| formula | symmetry | method | remark | result |
|---|---|---|---|---|
| hexagonal TaAlB<sub>4</sub> | P6/mmm | MACE-MPA-0 (machine-learned potential) | - | conventional cell volume (Z = 1) 52.64 Å³ |
| monoclinic CaZnSnN<sub>2</sub> | P2<sub>1</sub>/m | r2SCAN | - | volume of the unit cell (20 atoms) 296.2 Å³ |
| rhombohedral LiAuTa<sub>2</sub>O<sub>6</sub> | R3 | SevenNet-0+D3(BJ) (machine-learned potential) | - | conventional cell volume (hexagonal axes, 30 atoms) 351.1 Å³ |
| orthorhombic YIrB<sub>2</sub> | Amm2 | r2SCAN | - | volume of the unit cell (8 atoms) 119.5 Å³; volume per atom 14.94 Å³ |
| CdCuW2O8 | P2 | PBEsol | - | cell volume V 140.2 Å³; number of atoms in the cell 12; volume per atom 11.68 Å³ |
| Rh2NiAl3 | P4/mmm | mBEEF | - | cell volume 75.46 Å³; number of formula units Z 1 |
| monoclinic Hf<sub>17</sub>TiO<sub>19</sub>N<sub>11</sub> | Cm | r2SCAN | - | unit cell volume 1324 Å³; number of atoms in the cell 96; volume per atom 13.79 Å³ |
| rhombohedral Sn<sub>4</sub>S<sub>4</sub>SeTe<sub>3</sub> | R3m | PET-MAD-S 1.6 (machine-learned potential) | - | cell volume (hexagonal axes) 1015 Å³; number of formula units Z 3 |
| tetragonal Sr<sub>2</sub>Ir<sub>4</sub>AlGe<sub>3</sub> | P-4m2 | r2SCAN | - | cell volume (10 atoms) 187.2 Å³ |
| Al2Cu | P4/mmm | PET-MAD-S 1.6 (machine-learned potential) | - | volume of the unit cell (3 atoms) 47.56 Å³ |
| In2GaAlAs4 | P3m1 | LDA | - | unit cell volume 198.8 Å³; number of formula units Z 1; volume per atom 24.85 Å³ |
| TaCo2B | P21/c | MACE-MPA-0 (machine-learned potential) | - | unit cell volume 173.0 Å³; number of formula units Z 4; volume per atom 10.82 Å³ |
| monoclinic NbAsP | Cm | PBEsol | - | unit cell volume 399.8 Å³; number of atoms in the cell 24 |
| tetragonal TaAsP | P4/nmm | r2SCAN | - | unit-cell volume (Z = 2) 97.15 Å³ |
| tetragonal CePt<sub>2</sub>Al<sub>2</sub> | P4/nmm | r2SCAN | doubtful | unit-cell volume (10 atoms) 188.7 Å³ |
| orthorhombic Hf<sub>4</sub>TiSnSiGeO<sub>16</sub> | Pmmm | PBE | - | unit cell volume (24 atoms) 277.7 Å³ |